Calculated properties

amorphous In0.69Ga0.21Al0.1O1.5
functional: r²SCAN+rVV10
remark: a learned potential made the glass; this method failed its lab check; its conductivities tend to be low
Allen-Feldman thermal conductivity at 300 K: 0.760 W/(m K)
thermal diffusivity at 300 K: 0.308 mm²/s

amorphous Sn59Al22W19 oxide
functional: r²SCAN+rVV10
remark: a learned potential made the glass; this method failed its lab check; its conductivities tend to be low
Allen-Feldman thermal conductivity at 300 K: 0.711 W/(m K)
thermal diffusivity at 300 K: 0.307 mm²/s